{"formula": "hexagonal Zr5Al4", "sg": "P63/mcm, #193", "xc": "DFT-r2SCAN", "volume of the conventional unit cell [Å³]": 357.5, "number of formula units Z": 2, "volume per atom [Å³]": 19.86}